Calculated properties

With r²SCAN+rVV10, we obtain for Ba24 Pa1 S56 Th6 Y1 (Amm2) a unit cell volume (Z = 2) of 4926 Å³.

Calculations on Si2As2H (Pbam) with r2SCAN yield a cell volume (20 atoms) of 427.4 Å³.

Calculations on Co2 Mn1 Ni4 (Cm) with PET-OMat-S (machine-learned potential) yield a unit-cell volume (Z = 2) of 151.0 Å³.

With vdW-DF2, we obtain for Bi2 Ca1 S4 (R-3m) a unit cell volume (hexagonal axes, Z = 3) of 584.7 Å³ and a volume per atom of 27.84 Å³.

With PBE, we obtain for indium monophosphide a cell volume of 214.6 Å³ and a number of formula units Z of 4.

Calculations on O5 Tl4 W1 (I4) with r2SCAN yield a volume of the conventional unit cell (Z = 2) of 364.6 Å³.

With r2SCAN, we obtain for Ir1 La1 O6 Sb1 (P-31m) a cell volume V of 253.6 Å³ and a number of atoms in the cell of 18.

With r2SCAN, we obtain for Au3 Ca2 Pd3 (Pmmm) a unit cell volume (8 atoms) of 143.5 Å³.

Calculations on Se1 Te1 (P3_121) with r²SCANh yield a unit cell volume of 200.2 Å³, a number of formula units Z of 3 and a volume per atom of 33.36 Å³.

Calculations on PtPd3Ni2Si3 (Amm2) with r2SCAN yield a conventional cell volume (18 atoms) of 237.3 Å³.

With PBE, we obtain for Au1 Sc2 Si2 (I4/mmm) a conventional cell volume (Z = 2) of 208.0 Å³.

With r2SCAN, we obtain for Co1 Ge1 Mn1 (P6_3mc) a volume of the unit cell (6 atoms) of 76.98 Å³.

With HSE06, we obtain for BaCaAl4O8 (Pm) a unit cell volume of 157.7 Å³ and a number of atoms in the cell of 14.

Calculations on Ag3 Sn1 Sr4 (Pmm2) with PBEsol yield a volume of the unit cell (8 atoms) of 250.4 Å³.

With PBEsol, we obtain for Ga2AsN (Pmc21) a unit cell volume of 130.5 Å³ and a number of formula units Z of 2.

Calculations on C5 N10 Na12 (C2/m) with r²SCAN+rVV10 yield a unit-cell volume of 771.1 Å³ and a number of formula units Z of 2.